First-principles data

With SevenNet-l3i5 (machine-learned potential), we obtain for aluminium tantalate (Cmmm, orthorhombic) a volume of the conventional unit cell of 126.9 Å³ and a number of atoms in the cell of 12.